Simulation summary

Q: What does PBEsol give for rhombohedral Li<sub>6</sub>MoO<sub>6</sub> [R-3, rhombohedral]?
A: The unit cell volume (hexagonal axes) is 360.2 Å³ and the number of formula units Z is 3.

Q: What does PBEsol give for orthorhombic MgSe<sub>2</sub> [Pnnm, orthorhombic]?
A: The volume of the unit cell (6 atoms) is 136.8 Å³.

Q: What does PBEsol give for rhombohedral SrHfF<sub>6</sub> [R-3, rhombohedral]?
A: The volume of the conventional unit cell (hexagonal axes, 24 atoms) is 508.8 Å³ and the volume per atom is 21.20 Å³.

Q: What does vdW-DF3-opt1 give for Ga2TeS [P63mc]?
A: The unit cell volume is 205.8 Å³ and the number of formula units Z is 2.

Task: estimate the SOGGA result for hexagonal Ti<sub>5</sub>Pb<sub>3</sub> [P6<sub>3</sub>/mcm, hexagonal].
Answer: cell volume V (Z = 2) 308.6 Å³

Q: What does HSE06 give for cubic KHgTlTe [F-43m, cubic]?
A: The unit cell volume (16 atoms) is 556.7 Å³.

Task: estimate the B3LYP result for monoclinic Gd(NO<sub>3</sub>)(OH)<sub>2</sub> [P2<sub>1</sub>, monoclinic].
Answer: volume of the unit cell (Z = 2) 192.2 Å³

Task: estimate the r²SCAN+rVV10 result for CsAgCl3 [I4/mmm].
Answer: unit cell volume 536.8 Å³ and number of atoms in the cell 20

Q: What does PBEsol give for PbSnSe2 [P4/mmm]?
A: The conventional cell volume is 109.2 Å³ and the number of atoms in the cell is 4.

Task: estimate the SevenNet-l3i5 (machine-learned potential) result for hcp Cd [P63/mmc].
Answer: unit cell volume 46.09 Å³, number of atoms in the cell 2 and volume per atom 23.05 Å³

Q: What does HSE06 give for rhombohedral Y<sub>5</sub>SiP<sub>3</sub> [R3m, rhombohedral]?
A: The unit cell volume (hexagonal axes, Z = 3) is 676.9 Å³.

Q: What does MACE-MPA-0 (machine-learned potential) give for orthorhombic Ti<sub>4</sub>Hf<sub>4</sub>CN<sub>7</sub> [Amm2, orthorhombic]?
A: The conventional cell volume (32 atoms) is 346.1 Å³ and the volume per atom is 10.82 Å³.

Q: What does rigid-ion Morse (force field) give for SrSc2TiO6 [R3]?
A: The unit-cell volume (hexagonal axes, Z = 3) is 376.0 Å³ and the volume per atom is 12.53 Å³.

Task: estimate the r²SCAN+rVV10 result for rhombohedral Li<sub>4</sub>CuAgGe<sub>2</sub> [R-3m, rhombohedral].
Answer: unit cell volume (hexagonal axes) 673.4 Å³ and number of atoms in the cell 48

Q: What does r²SCAN+rVV10 give for MnSb2S4 [C2/m]?
A: The cell volume V is 354.1 Å³, the number of atoms in the cell is 14 and the volume per atom is 25.29 Å³.

Task: estimate the HSE06 result for rhombohedral In<sub>3</sub>Al<sub>4</sub>P<sub>4</sub>As<sub>3</sub> [R3m, rhombohedral].
Answer: unit cell volume (hexagonal axes, Z = 3) 996.0 Å³

Task: estimate the r²SCAN+D4 result for K2Li3Br5 [C2/m].
Answer: unit cell volume 536.5 Å³ and number of atoms in the cell 20

Task: estimate the r2SCAN result for filled skutterudite CeOs<sub>4</sub>Sb<sub>12</sub>.
Answer: cell volume 819.1 Å³, number of atoms in the cell 34 and volume per atom 24.09 Å³

Task: estimate the rVV10 result for 1T-NbSe<sub>2</sub> [P-3m1, trigonal].
Answer: cell volume (Z = 1) 67.97 Å³

Task: estimate the r²SCAN+U result for orthorhombic AgCuIrO<sub>4</sub> [Imma, orthorhombic].
Answer: cell volume V 344.7 Å³ and number of atoms in the cell 28

Q: What does r²SCAN+rVV10 give for monoclinic Cs<sub>2</sub>SrZn<sub>2</sub>Se<sub>4</sub> [C2/m, monoclinic]?
A: The volume of the unit cell is 549.9 Å³ and the number of atoms in the cell is 18.

Task: estimate the r2SCAN result for tetragonal LaAu<sub>2</sub>AlGe [P4/nmm, tetragonal].
Answer: unit cell volume 208.1 Å³, number of formula units Z 2 and volume per atom 20.81 Å³

Task: estimate the r2SCAN result for monoclinic Ti<sub>15</sub>CrSi<sub>16</sub> [Cm, monoclinic].
Answer: volume of the unit cell (64 atoms) 938.2 Å³

Task: estimate the r²SCAN+U result for orthorhombic Be<sub>4</sub>NiO<sub>5</sub> [Pmn2<sub>1</sub>, orthorhombic].
Answer: unit cell volume (20 atoms) 149.2 Å³ and volume per atom 7.460 Å³

Q: What does vdW-DF-cx give for tetragonal Ba<sub>2</sub>Cu<sub>3</sub>O<sub>4</sub>Cl<sub>2</sub> [I4/mmm, tetragonal]?
A: The cell volume is 416.2 Å³ and the number of atoms in the cell is 22.

Q: What does PBEsol give for tetragonal ZrSiO<sub>4</sub> [I-4m2, tetragonal]?
A: The volume of the conventional unit cell is 136.9 Å³, the number of atoms in the cell is 12 and the volume per atom is 11.41 Å³.

Task: estimate the r2SCAN result for ErPdSn [Pnma].
Answer: unit-cell volume (12 atoms) 258.0 Å³

Task: estimate the MACE-MPA-0 (machine-learned potential) result for willemite-II Si<sub>3</sub>N<sub>4</sub>.
Answer: cell volume (Z = 4) 273.0 Å³

Q: What does LDA give for rhombohedral PdPbF<sub>6</sub> [R-3m, rhombohedral]?
A: The volume of the unit cell (hexagonal axes) is 295.7 Å³, the number of atoms in the cell is 24 and the volume per atom is 12.32 Å³.

Task: estimate the r2SCAN result for tetragonal CaAg<sub>5</sub>Mg [I-4m2, tetragonal].
Answer: unit cell volume (Z = 2) 276.8 Å³

Q: What does HSE06 give for tetragonal Sr<sub>3</sub>AsClBr<sub>2</sub> [P4/mmm, tetragonal]?
A: The unit cell volume is 239.7 Å³ and the number of formula units Z is 1.

Task: estimate the PET-OMAD-S (machine-learned potential) result for orthorhombic Ta<sub>2</sub>O<sub>5</sub> [Cmmm, orthorhombic].
Answer: volume of the unit cell 192.9 Å³, number of formula units Z 2 and volume per atom 13.78 Å³